DFT results

## monoclinic Nb1 O10 Ta3 [Pm]
DFT (PBE) results
volume of the unit cell (14 atoms): 198.7 Å³